Simulation summary

1. Li8S3O (space group Pm-3m): PET-MAD-S 1.6 (machine-learned potential) (remark: doubtful: the cell and its end members may not have kept one structure) E<sub>mix</sub> (ref. Li<sub>2</sub>O and Li<sub>2</sub>S, both Fm-3m) 87.52 meV/atom
2. rhombohedral AlGaN<sub>2</sub> (space group #166): DFT-PBEsol polycrystalline shear modulus in the Voigt-Reuss-Hill approximation 178.3 GPa, VRH-averaged elastic modulus E 431.6 GPa, single-crystal elastic constant C11 543.5 GPa, single-crystal elastic constant C12 123.1 GPa, single-crystal elastic constant C13 78.31 GPa